DFT results

We ran DFT (r2SCAN) on KNbO$_8$P$_2$ (P2$_1$/c) and found that its average QTAIM charge of K is 0.91 e, its average QTAIM charge of Nb is 2.91 e, its average QTAIM charge of P is 3.89 e and its average QTAIM charge of O is -1.45 e.
We ran DFT (r2SCAN) on Sn$_2$ZnAuSr$_2$ (P-6m2) and found that its free-carrier plasma frequency is 3.36 eV, its Fermi-surface rms average of v$_F$ is 5.04 ×10⁵ m/s, its ρλ is 28.0 ×10⁻¹⁶ Ω m², its ω$_p$,min is 1.03 eV, its highest plasma frequency ω$_p$ in any direction is 4.05 eV and its resistivity–mean free path product along the best axis is 20.8 ×10⁻¹⁶ Ω m².
When C$_{13}$H$_{15}$NO$_4$ (P-1) is calculated with r2SCAN+rVV10, the C–H nearest-neighbor distance is 1.08 angstrom, the C–O nearest-neighbor distance is 1.21 angstrom, the C–N nearest-neighbor distance is 1.29 angstrom, the distance between nearest carbon atoms is 1.39 angstrom and the O–N nearest-neighbor distance is 1.40 angstrom.
We ran hybrid DFT (HSE06) on a magnesium vacancy (V$_{Mg}$) in Cd$_2$MgS$_3$ (Imm2) (remark: further charges may be stable) and found that its trap level E$_t$ − E$_v$ (4+/2+) is 0.23 eV, its trap depth E$_c$ − E$_t$ (4+/2+) is 2.55 eV, its trap level E$_t$ − E$_v$ (2+/0) is 1.09 eV, its trap depth E$_c$ − E$_t$ (2+/0) is 1.69 eV, its trap level E$_t$ − E$_v$ (0/2-) is 1.34 eV and its trap depth E$_c$ − E$_t$ (0/2-) is 1.43 eV.
We ran DFT (r2SCAN) on AlCoTa (P-62m) and found that its resistivity–mean free path product along the worst axis is 128 ×10⁻¹⁶ Ω m² and its current spin polarization is 94 %.
When GaBiO$_3$ (Cm) (P = 12 GPa) is calculated with r2SCAN+D3(BJ)-ATM, the isotropically averaged refractive index n(λ → ∞) is 2.355.
When HfZrFeRu (F-43m) is calculated with DFT (r2SCAN), the Hf–Fe nearest-neighbor distance is 2.78 angstrom, the Hf–Ru nearest-neighbor distance is 2.78 angstrom and the Zr–Fe nearest-neighbor distance is 2.78 angstrom.
When SrCaPd4Sn2 (P-6m2) is calculated with DFT (r2SCAN), the shear modulus G is 29.6 GPa, the tensile modulus is 74.3 GPa, the Poisson's coefficient ν is 0.26, the density is 7.36 g cm⁻³, the B is 40.4 GPa and the A^U is 1.3.
When ZnPdGa2Te5 (P21) is calculated with r2SCAN+rVV10, the volume per atom is 29.6 Å3/atom.
When Im-3m Fe(110) on P4/nmm Ba2OTe(001) is calculated with r2SCAN+rVV10 with HSE06 band edges (remark: this method failed a lab check: a barrier's change between two metals on one substrate), the n-type barrier height is -0.0203 eV and the p-type barrier height is 2.44 eV.
We ran r2SCAN with HSE06 band edges on fluorine at the oxygen position (F$_{O}$) in wolframite indium niobate (at (x, y, z) = (0.24, 0.12, 0.6), Wyckoff 4g) (remark: further charges may be stable) and found that its ZPL for capture of a valence-band hole (initial charge state 0) is 3.89 eV, its relaxation energy for hole capture in charge state 0 is 0.85 eV, its mean phonon energy E$_{ph}$ for capture of a hole by the 0 charge state is 75 meV, its S (Huang–Rhys, lower bound) for h⁺ capture at q = 0 is 11.3, its classical energy barrier for hole capture by multiphonon emission at charge 0 is 2.73 eV and its emission maximum assuming radiative hole capture by a center of charge 0 is 3.04 eV.
When InRh$_2$Mg (Fm-3m) is calculated with hybrid DFT (HSE06), the lowest zone-centre optic mode frequency (negative when imaginary) is 175.2 cm⁻¹.
We ran DFT (r2SCAN) on Ca$_2$PF (Pmmn) and found that its net magnetic moment μ is 0.00 μ_B/atom.
We ran DFT (r2SCAN) on fluorite-type copper dialuminide (spin-orbit: if heavy) and found that its r2SCAN square-wire resistivity ρ (w = 8 nm, T = 300 K, any SOC correction included) is 13.4 micro-ohm cm and its electronic contribution to the thermal conductivity at 300 K is 180 W/(m·K).
When VBe$_2$CsF$_8$ (R-3) is calculated with r2SCAN+U, the saturation magnetic polarisation J$_s$ is 0.13 T.
When wolframite-type manganese molybdate is calculated with r2SCAN+U, the average QTAIM charge of Mn is 1.65 e, the average QTAIM charge of Mo is 2.87 e and the average QTAIM charge of O is -1.13 e.